Computed values

| Compound | Symmetry | Case | Functional | Remark | net magnetization [μ_B/atom] |
|---|---|---|---|---|---|
| TiTa$_{4}$Fe$_{5}$ | P4/mmm | -2.4% biaxial strain in the (001) plane | PBEsol+SOC | - | 0.34 |
| C$_{10}$H$_{14}$Cl$_{4}$CoN$_{4}$ | C2/c | - | r2SCAN+rVV10 | - | 0.09 |
| NaFe$_{2}$Cl$_{6}$ | C2 | - | r2SCAN+U+rVV10 | - | 0.00 |
| K$_{3}$Ba$_{4}$AgZr$_{4}$Nb$_{4}$O$_{24}$ | P-43m | - | r²SCAN | - | 0.00 |
| Gd$_{2}$Co$_{2}$B$_{3}$C | P1 | at 6 GPa | HSEsol | - | 2.03 |
| β-NiMn | - | +3% uniaxial strain along [111] | HSE | - | 2.50 |
| CsInVCl$_{6}$ | P312 | (11-20)-oriented surface, 13.0 Å film | TASK | not the ground state | 0.33 |
| pyrite-type MnS$_{2}$ | - | - | SCAN | in its own antiferromagnetic order | 0.00 |